{"compound": "Pb4S3Se", "space_group": "R-3m, #166", "method": "PBEsol", "conventional cell volume (hexagonal axes) [Å³]": 631.9, "number of formula units Z": 3}
{"compound": "SnNbAsO6", "space_group": "P312, #149", "method": "SOGGA", "cell volume V (Z = 1) [Å³]": 105.3, "volume per atom [Å³]": 11.71}
{"compound": "RhClI2", "space_group": "C2/m", "method": "rVV10", "unit cell volume [Å³]": 483.6, "number of atoms in the cell": 16}
{"compound": "SrCu3Al2", "space_group": "P6/mmm", "method": "PBEsol", "volume of the unit cell [Å³]": 100.3, "number of formula units Z": 1, "volume per atom [Å³]": 16.72}
{"compound": "BaSrCa2P2O", "space_group": "I4mm, #107", "method": "HISS", "unit-cell volume [Å³]": 342.8, "number of formula units Z": 2}
{"compound": "LaV6Sn6", "space_group": "P6/mmm, #191", "method": "SevenNet-l3i5 (machine-learned potential)", "conventional cell volume (Z = 1) [Å³]": 248.8, "volume per atom [Å³]": 19.14}
{"compound": "NdTe2", "space_group": "P4/nmm", "method": "r2SCAN0", "volume of the unit cell (6 atoms) [Å³]": 184.4}
{"compound": "HfNbN2", "space_group": "Pmmn, #59", "method": "PET-MAD-S 1.6 (machine-learned potential)", "volume of the conventional unit cell (Z = 2) [Å³]": 88.56}
{"compound": "Pt11In5", "space_group": "P2/m, #10", "method": "r²SCAN", "volume of the unit cell [Å³]": 264.5, "number of atoms in the cell": 16}
{"compound": "RuIr2NiAl4", "space_group": "R-3m", "method": "SevenNet-0 (machine-learned potential)", "cell volume V (hexagonal axes) [Å³]": 322.8, "number of formula units Z": 3}
{"compound": "InGa3As3Sb", "space_group": "Pm, #6", "method": "optPBE-vdW", "unit cell volume (8 atoms) [Å³]": 217.4}
{"compound": "Bi2Se3", "space_group": "Pnma, #62", "method": "PBEsol", "conventional cell volume (20 atoms) [Å³]": 548.3, "volume per atom [Å³]": 27.41}
{"compound": "CdZn4S5", "space_group": "Imm2", "method": "r2SCAN+D3(BJ)", "conventional cell volume [Å³]": 405.8, "number of formula units Z": 2}
{"compound": "LiOsSn2O6", "space_group": "Fm-3m, #225", "method": "MACE-MPA-0 (machine-learned potential)", "cell volume V [Å³]": 503.6, "number of atoms in the cell": 40}
{"compound": "Ni3GaAs3", "space_group": "P3m1, #156", "method": "r2SCAN+rVV10", "unit cell volume (77 atoms) [Å³]": 1153, "volume per atom [Å³]": 14.98}
{"compound": "NbTe5", "space_group": "Cmcm, #63", "method": "vdW-DF-cx", "volume of the conventional unit cell [Å³]": 719.5, "number of formula units Z": 4, "volume per atom [Å³]": 29.98}